Computed values

We ran HSE06 on La(SeO4)F (C2/m) and found that its high-frequency dielectric constant is 2.64, its refractive index (RI) is 1.63, its birefringence Δn is 0.041, its electronic zero-frequency reflectivity R(0) is 0.057 and its clamped-ion polarisability is 10.1 Å³ per formula unit.
When CsKNa2Li12Si4O16 (I4/m) is calculated with HSE06, the high-frequency dielectric constant is 2.57, the refractive index (RI) is 1.60, the birefringence Δn is 0.008, the electronic zero-frequency reflectivity R(0) is 0.054 and the clamped-ion polarisability is 31.6 Å³ per formula unit.
When ZnNiF4 (Cmmm) is calculated with HSE06, the high-frequency dielectric constant is 2.37, the refractive index (RI) is 1.54, the birefringence Δn is 0.039, the electronic zero-frequency reflectivity R(0) is 0.045 and the clamped-ion polarisability is 5.09 Å³ per formula unit.
When Ag3NbTe2Se2 (Cmm2) is calculated with r²SCAN and r²SCAN+rVV10, the high-frequency dielectric constant is 6.40, the ε0 − ε∞ is 0.44, the refractive index (RI) is 2.53, the birefringence Δn is 0.076, the electronic zero-frequency reflectivity R(0) is 0.188 and the clamped-ion polarisability is 37.0 Å³ per formula unit.
When Li7Nb7WO24 (R3) is calculated with r²SCANh, the high-frequency dielectric constant is 3.94, the lowest Γ-point optical vibrational wavenumber is 66 cm^-1 and the wavenumber of the highest vibrational mode at the Brillouin zone center with TO–LO splitting is 879 cm^-1.
Experimentally, AlN (P63mc) has an electronic permittivity of 4.6. We ran r²SCANh on AlN (aluminum nitride) (Fm-3m) and found that its high-frequency dielectric constant is 4.65, its lowest Γ-point optical vibrational wavenumber is 474 cm^-1 and its wavenumber of the highest vibrational mode at the Brillouin zone center with TO–LO splitting is 920 cm^-1.
We ran r2SCAN on MgZnO2 (I-42d) and found that its high-frequency dielectric constant is 3.43, its ε0 − ε∞ is 3.55, its refractive index (RI) is 1.85, its birefringence Δn is 0.012, its electronic zero-frequency reflectivity R(0) is 0.089 and its clamped-ion polarisability is 5.04 Å³ per formula unit.
When CdBeTe2 (Cm) is calculated with HSE06, the high-frequency dielectric constant is 7.10, the refractive index (RI) is 2.66, the birefringence Δn is 0.072, the electronic zero-frequency reflectivity R(0) is 0.206 and the clamped-ion polarisability is 17.8 Å³ per formula unit.
We ran r2SCAN on NbO2F (niobium dioxyfluoride) (Ima2) and found that its high-frequency dielectric constant is 4.23, its ε0 − ε∞ is 44.6, its refractive index (RI) is 2.06, its birefringence Δn is 0.331, its electronic zero-frequency reflectivity R(0) is 0.119 and its clamped-ion polarisability is 7.41 Å³ per formula unit.
We ran HSE06 on La2ScVO6 (P21/c) and found that its high-frequency dielectric constant is 4.60, its refractive index (RI) is 2.14, its birefringence Δn is 0.055, its electronic zero-frequency reflectivity R(0) is 0.133 and its clamped-ion polarisability is 16.6 Å³ per formula unit.
When Ga2TeSe2 (Cc) is calculated with r²SCAN and r²SCAN+rVV10, the high-frequency dielectric constant is 7.40, the ε0 − ε∞ is 3.51, the refractive index (RI) is 2.72, the birefringence Δn is 0.097, the electronic zero-frequency reflectivity R(0) is 0.214 and the clamped-ion polarisability is 22.2 Å³ per formula unit.
We ran r²SCAN+U and HSE06 on SrFe2(PO4)2 (P21/c) and found that its high-frequency dielectric constant is 2.93, its ε0 − ε∞ is 7.23, its refractive index (RI) is 1.71, its birefringence Δn is 0.029, its electronic zero-frequency reflectivity R(0) is 0.069 and its clamped-ion polarisability is 15.0 Å³ per formula unit.
We ran r2SCAN on Sc2Si4O11 (C2/c) and found that its high-frequency dielectric constant is 3.11, its lowest Γ-point optical vibrational wavenumber is 84 cm^-1 and its wavenumber of the highest vibrational mode at the Brillouin zone center with TO–LO splitting is 1207 cm^-1.
When Gd4Al4O11 (Pm) is calculated with HSE06, the high-frequency dielectric constant is 4.83, the refractive index (RI) is 2.20, the birefringence Δn is 0.160, the electronic zero-frequency reflectivity R(0) is 0.140 and the clamped-ion polarisability is 27.6 Å³ per formula unit.
We ran r2SCAN on BaSrPdF6 (Aea2) and found that its high-frequency dielectric constant is 2.47, its ε0 − ε∞ is 4.22, its refractive index (RI) is 1.57, its birefringence Δn is 0.034, its electronic zero-frequency reflectivity R(0) is 0.049 and its clamped-ion polarisability is 11.9 Å³ per formula unit.
When Au(AsF6)F (Imma) is calculated with r²SCAN and HSE06 (remark: has imaginary modes), the high-frequency dielectric constant is 2.26, the refractive index (RI) is 1.50, the birefringence Δn is 0.217, the electronic zero-frequency reflectivity R(0) is 0.040, the clamped-ion polarisability is 10.1 Å³ per formula unit and the highest infrared-active longitudinal optical mode frequency is 759 cm^-1.
We ran HSE06 on Mg(HSeO3)2 (magnesium hydrogen selenite) (P21/c) and found that its high-frequency dielectric constant is 2.83, its refractive index (RI) is 1.68, its birefringence Δn is 0.075, its electronic zero-frequency reflectivity R(0) is 0.065 and its clamped-ion polarisability is 12.0 Å³ per formula unit.
When CdZn4Se5 (I-4m2) is calculated with HSE06, the high-frequency dielectric constant is 6.09, the refractive index (RI) is 2.47, the birefringence Δn is 0.010, the electronic zero-frequency reflectivity R(0) is 0.179 and the clamped-ion polarisability is 35.8 Å³ per formula unit.
When CaLaGaO4 (Pnma) is calculated with r2SCAN, the high-frequency dielectric constant is 3.49, the ε0 − ε∞ is 8.52, the refractive index (RI) is 1.87, the birefringence Δn is 0.020, the electronic zero-frequency reflectivity R(0) is 0.091 and the clamped-ion polarisability is 11.7 Å³ per formula unit.
When ZnNiScO4 (C2/c) is calculated with r²SCAN+U and HSE06, the high-frequency dielectric constant is 4.92, the ε0 − ε∞ is 7.31, the refractive index (RI) is 2.22, the birefringence Δn is 0.203, the electronic zero-frequency reflectivity R(0) is 0.143 and the clamped-ion polarisability is 10.3 Å³ per formula unit.
We ran r²SCAN and r²SCAN+rVV10 on AgIn4GaSe8 (P-42m) and found that its high-frequency dielectric constant is 7.18, its ε0 − ε∞ is 3.82, its refractive index (RI) is 2.68, its birefringence Δn is 0.005, its electronic zero-frequency reflectivity R(0) is 0.208 and its clamped-ion polarisability is 62.2 Å³ per formula unit.
We ran HSE06 on Ca4CuP3 (P63/mmc) and found that its high-frequency dielectric constant is 7.63, its refractive index (RI) is 2.76, its birefringence Δn is 0.082, its electronic zero-frequency reflectivity R(0) is 0.219 and its clamped-ion polarisability is 30.7 Å³ per formula unit.
When C8H14O12Sr2 (P21/c) is calculated with HSE06, the high-frequency dielectric constant is 2.44, the refractive index (RI) is 1.56, the birefringence Δn is 0.053, the electronic zero-frequency reflectivity R(0) is 0.048 and the clamped-ion polarisability is 26.1 Å³ per formula unit.
Experimentally, Sc2O3 (Ia-3) has an electronic permittivity of 3.96 (square of refractive index). We ran PBE on cubic scandium(III) oxide and found that its high-frequency dielectric constant is 4.60.